We ran PET-OMAD-S (machine-learned potential) on ordered In0.5Al0.5N (Pmn21, #31) and found that its unit cell volume is 102.0 Å³, its number of atoms in the cell is 8 and its volume per atom is 12.75 Å³.

We ran r2SCAN meta-GGA on BaGa3LaO7 (Cmm2, #35) and found that its unit cell volume (48 atoms) is 722.9 Å³ and its volume per atom is 15.06 Å³.

When Al2AsInSe4Zn (P1, #1) is calculated with r²SCAN+rVV10, the unit cell volume (Z = 1) is 223.4 Å³.

We ran PET-OMAD-S+D3(BJ) (machine-learned potential) on Mg4SSe2Te (Pmm2, #25) and found that its unit cell volume is 207.1 Å³ and its number of formula units Z is 1.

When GeMgN2 (P3m1, #156) is calculated with GGA-PBEsol, the unit cell volume is 47.88 Å³ and the number of formula units Z is 1.

When orthorhombic inverse perovskite Ca3OSi (Pnma, #62) is calculated with HSE06 hybrid DFT, the unit cell volume is 417.0 Å³, the number of atoms in the cell is 20 and the volume per atom is 20.85 Å³.

We ran GGA-PBEsol on Au2InPu2 (P4/mbm, #127) (remark: not the ground state) and found that its unit cell volume is 235.1 Å³ and its number of formula units Z is 2.

We ran HSE06 hybrid DFT on CsCu3S2 (P-3m1) and found that its unit cell volume is 173.6 Å³ and its number of atoms in the cell is 6.

We ran r²SCAN+D3(BJ) on C16H22Br6F2N2Sn (P-1) and found that its unit cell volume (Z = 1) is 601.4 Å³.

We ran PBE+D3 on CNiO3 (R-3c, #167) (remark: D3 may have made this false) and found that its unit cell volume (hexagonal axes, 30 atoms) is 270.9 Å³.

When Ta4V (R-3m, #166) is calculated with r²SCAN+SOC, the unit cell volume (hexagonal axes) is 257.2 Å³, the number of formula units Z is 3 and the volume per atom is 17.15 Å³.

When Hg2MgTe5Zn2 (R3m, #160) is calculated with r2SCAN meta-GGA, the unit cell volume (hexagonal axes) is 968.9 Å³, the number of formula units Z is 3 and the volume per atom is 32.30 Å³.

We ran r2SCAN meta-GGA on Ga4S7Sn (Pc, #7) and found that its unit cell volume is 564.0 Å³, its number of formula units Z is 2 and its volume per atom is 23.50 Å³.

When pyrite-type O2Rh is calculated with GGA-PBEsol, the unit cell volume (12 atoms) is 111.5 Å³.

We ran r²SCAN+rVV10 on CuPd2Sn (Pmmm, #47) and found that its unit cell volume is 243.1 Å³ and its number of formula units Z is 4.

When Nb3Ru6MnFe2 (Immm) is calculated with PET-OMat-S (machine-learned potential), the unit cell volume is 357.1 Å³ and the number of atoms in the cell is 24.

When Pb3S2Se (Immm, #71) is calculated with GGA-PBEsol, the unit cell volume (12 atoms) is 319.3 Å³.

We ran HSE06 hybrid DFT on Ag2GaTi3 (P4/mmm, #123) and found that its unit cell volume is 98.70 Å³, its number of atoms in the cell is 6 and its volume per atom is 16.45 Å³.

When Cu2PdSn2 (P-6m2, #187) is calculated with DFT-LDA, the unit cell volume (5 atoms) is 86.76 Å³.

We ran r²SCAN+rVV10 on B2TiW (Amm2, #38) and found that its unit cell volume (8 atoms) is 81.49 Å³.

We ran r²SCAN+rVV10 on AgAs2In3S2 (P-4m2, #115) and found that its unit cell volume is 209.2 Å³ and its number of atoms in the cell is 8.

When CaGe2O7Ti (C2, #5) is calculated with MACE-MPA-0 (machine-learned potential), the unit cell volume (Z = 2) is 281.9 Å³.

We ran r2SCAN meta-GGA on CuIn2GeO6 (Pna21) and found that its unit cell volume is 491.6 Å³ and its number of atoms in the cell is 40.

We ran r2SCAN meta-GGA on AlLiS4Zn2 (Pmn21, #31) and found that its unit cell volume is 314.4 Å³ and its number of atoms in the cell is 16.

We ran vdW-DF-cx on NiAs-type RhTe and found that its unit cell volume is 78.80 Å³, its number of formula units Z is 2 and its volume per atom is 19.70 Å³.

We ran GGA-PBEsol on AlAs2B (P-4m2, #115) and found that its unit cell volume (4 atoms) is 72.14 Å³.

We ran r2SCAN meta-GGA on Sr3Mg4Zn2N6 (P-3m1) and found that its unit cell volume (Z = 1) is 210.3 Å³.

We ran GFN1-xTB (tight binding) on Co2Ni2RuSi10 (R3m, #160) and found that its unit cell volume (hexagonal axes) is 663.8 Å³ and its number of atoms in the cell is 45.

When C2NbSc (R-3m, #166) is calculated with GGA-PBEsol, the unit cell volume (hexagonal axes) is 137.7 Å³ and the number of atoms in the cell is 12.

When C3Hf4O (Cmmm, #65) is calculated with r2SCAN meta-GGA, the unit cell volume (Z = 2) is 197.0 Å³.

We ran GFN1-xTB (tight binding) on S8SnW3 (Imm2, #44) and found that its unit cell volume (Z = 2) is 424.2 Å³.

We ran GGA-PBE on LiWO3 (Pm-3m) and found that its unit cell volume is 58.07 Å³ and its number of atoms in the cell is 5.